DFT (r2SCAN) run on BeS [R3m] finished: ΔE_hull = 0.0 meV atom⁻¹, atomization energy per atom = 4.60 eV/atom, crystal density = 2.36 g/cc [experiment: BeS (cubic, F-43m): density = 2.36 g/cm³ (298 K); BeS (zincblende, F-43m): cohesive energy = 200.8 kcal/mol]
r²SCAN-L run on tetragonal Mn₂RuGaN [P4/mmm] finished: density of electronic states g(E) within roughly 0.2 eV on either side of the Fermi level = 0.708 states/eV per atom, near-EF spin polarization = -4.51 %, maximum local spin moment = 1.618 μB